* V₃W₄Mo [P4/mmm]: r²SCAN K_0 270 GPa
* CsGaUO₂(PO₄)₂ [P1̄]: r²SCAN hole effective mass m_h* at 19° from [001] 6.1 m_0, effective hole mass along a direction 17° from the a axis 18 m_0
* YCrO3 [Pnma], +1.6% uniaxial strain along [100], other dimensions held: r²SCAN (remark: not the ground state) magnetic moment per atom 0.60 μB per atom
* HfAs₂O₇ [P2₁/c], Hf_As defect, site 4e at 0.28 0.69 0.57: r²SCAN with HSE06 band edges number of unpaired spins in charge state +2 1, number of unpaired spins in charge state +1 0.00, number of unpaired spins in charge state 0 1, number of unpaired spins in charge state -1 0.00